Simulation summary

Task: estimate the r2SCAN result for the 119Sn Mössbauer spectrum of Ba3Zn2Sn3 (space group Cmcm).
Answer: average isomer shift relative to CaSnO3 or SnO2 1.94 mm/s

Task: estimate the r2SCAN result for the 119Sn Mössbauer spectrum of LaAu4Sn6 (space group I-42m).
Answer: average isomer shift relative to CaSnO3 or SnO2 2.33 mm/s

Q: What does r2SCAN give for the 119Sn Mössbauer resonance in Rh2Sn7Sr3 (space group Cmmm)?
A: The average isomer shift relative to CaSnO3 or SnO2 is 2.16 mm/s.

Task: estimate the r2SCAN result for the 119Sn Mössbauer spectrum of Ca2IrPd3Sn4 (space group P-4m2).
Answer: average isomer shift relative to CaSnO3 or SnO2 1.74 mm/s

Q: What does r2SCAN give for the 119Sn Mössbauer resonance in CoSn2Y2 (space group C2/m)?
A: The average isomer shift relative to CaSnO3 or SnO2 is 1.78 mm/s.

Q: What does r2SCAN give for the 119Sn Mössbauer resonance in MnScSn (space group P-62m)?
A: The average isomer shift relative to CaSnO3 or SnO2 is 1.66 mm/s.

Q: What does r2SCAN give for the 119Sn Mössbauer resonance in Ag2LaSn2 (space group P21/m)?
A: The average isomer shift relative to CaSnO3 or SnO2 is 1.93 mm/s.

Task: estimate the r2SCAN result for the 119Sn Mössbauer resonance in Ag2In8Sn3 (space group C2/m).
Answer: average isomer shift relative to CaSnO3 or SnO2 2.60 mm/s

Q: What does r2SCAN+rVV10 give for the 119Sn Mössbauer spectrum of CuZnSn2As4 (space group I-4)?
A: The average isomer shift relative to CaSnO3 or SnO2 is 1.90 mm/s.

Task: estimate the r2SCAN result for the 119Sn Mössbauer spectrum of Ta3Nb3Sn2 (space group Pmm2).
Answer: average isomer shift relative to CaSnO3 or SnO2 1.32 mm/s

Q: What does r2SCAN give for the 119Sn Mössbauer resonance in GeLa2Pt4Sn3 (space group P-4m2)?
A: The average isomer shift relative to CaSnO3 or SnO2 is 1.58 mm/s.